formula & symmetry & functional & remark & result \\
\hline
SnO & P212121 & r²SCAN & signs depend on the cell's orientation & e14 coefficient -0.19 C m⁻²; e25 coefficient -0.38 C m⁻²; e36 coefficient -0.12 C m⁻² \\
InV3O8 & P1 & r²SCAN+U and HSE06 & signs depend on the cell's orientation & e11 coefficient -1.32 C m⁻²; e12 coefficient -0.10 C m⁻²; e13 coefficient 0.21 C m⁻²; e14 coefficient 0.00 C m⁻²; e15 coefficient 0.24 C m⁻²; e16 coefficient 0.13 C m⁻² \\
Ti2Pt2AlSb & I-42d & r²SCAN & signs depend on the cell's orientation & e14 coefficient 0.22 C m⁻²; e36 coefficient 0.27 C m⁻² \\
cinnabar-type mercury selenide & - & r²SCAN+rVV10 and r²SCAN & signs depend on the cell's orientation & e11 coefficient 0.35 C m⁻²; e14 coefficient -0.45 C m⁻² \\
LaY2ScSe6 & #146 & r²SCAN+rVV10 and r²SCAN & signs depend on the cell's orientation & e11 coefficient -0.15 C m⁻²; e14 coefficient 0.01 C m⁻²; e15 coefficient 0.03 C m⁻²; e22 coefficient -0.03 C m⁻²; e31 coefficient 0.09 C m⁻²; e33 coefficient 0.21 C m⁻² \\
BiCr3(BO3)4 & #155 & r²SCAN+U and HSE06 & signs depend on the cell's orientation & e11 coefficient 0.24 C m⁻²; e14 coefficient -0.21 C m⁻² \\
Ba3Fe2TiO9 & #186 & r²SCAN+U and HSE06 & signs depend on the cell's orientation & e15 coefficient -0.05 C m⁻²; e31 coefficient -0.50 C m⁻²; e33 coefficient -1.82 C m⁻² \\
Y3CuSiSe7 & #173 & r²SCAN & signs depend on the cell's orientation & e14 coefficient -0.08 C m⁻²; e15 coefficient -0.31 C m⁻²; e31 coefficient -0.39 C m⁻²; e33 coefficient 1.57 C m⁻² \\